HfIrSi (Pnma) was studied in r2SCAN, where its cell volume equals 188.3 Å³, its number of atoms in the cell equals 12 and its volume per atom equals 15.69 Å³.
hexagonal Lu$_{3}$H$_{2}$Te$_{3}$F (No. 187) was studied in r²SCAN+rVV10, where its cell volume equals 168.7 Å³, its number of formula units Z equals 1 and its volume per atom equals 18.74 Å³.
hexagonal NaZnSb (sodium zinc antimonide) (No. 186) was studied in PET-OMat-S (machine-learned potential), where its conventional cell volume (Z = 2) equals 139.9 Å³.
hexagonal CaZr$_{2}$S$_{3}$ (calcium zirconium sulfide) (No. 194) was studied in r2SCAN, where its cell volume V (Z = 2) equals 228.2 Å³ and its volume per atom equals 19.02 Å³.
BaPbTe2 (P4/mmm) was studied in r2SCAN, where its volume of the conventional unit cell equals 158.9 Å³, its number of formula units Z equals 1 and its volume per atom equals 39.72 Å³.
orthorhombic LaAuS$_{2}$ (lanthanum gold sulfide) (No. 58) was studied in SevenNet-l3i5 (machine-learned potential), where its volume of the unit cell equals 210.1 Å³ and its number of atoms in the cell equals 8.
Rh2PdAl (P4/mmm) was studied in MACE-MPA-0 (machine-learned potential), where its unit cell volume (Z = 1) equals 57.42 Å³.
Within PET-MAD-S 1.6 (machine-learned potential), Hf3NiO (Cmcm) is found to have a volume of the conventional unit cell (20 atoms) of 308.5 Å³ and a volume per atom of 15.43 Å³.
Within PBEsol, ZrPt2In5 (I4/mmm) is found to have a unit-cell volume (16 atoms) of 315.0 Å³.
tetragonal Y$_{4}$Al$_{2}$O (yttrium aluminum oxide) (No. 139) was studied in LDA, where its volume of the conventional unit cell equals 316.3 Å³ and its number of formula units Z equals 2.
Within r²SCAN+rVV10, baddeleyite-type NbON is found to have a unit cell volume (12 atoms) of 127.8 Å³.
CrB-type NiZr was studied in EAM (force field) (remark: doubtful: it relaxed to a cell whose proportions differ from the given one's by over 8%), where its cell volume equals 126.7 Å³ and its number of atoms in the cell equals 8.
monoclinic K$_{2}$CaPbO$_{4}$ (potassium calcium lead oxide) (No. 10) was studied in r²SCAN+rVV10, where its unit-cell volume (8 atoms) equals 124.0 Å³ and its volume per atom equals 15.51 Å³.
beta-MoB (No. 63) was studied in r2SCAN, where its unit-cell volume (8 atoms) equals 82.39 Å³.
Within PBE, monoclinic PtPd$_{2}$NiGe$_{4}$ (platinum palladium nickel germanide) (No. 6) is found to have a volume of the unit cell of 128.0 Å³ and a number of formula units Z of 1.
tetragonal ZrCu$_{5}$Sb (zirconium copper antimonide) (No. 123) was studied in AM05, where its unit-cell volume (Z = 1) equals 110.8 Å³.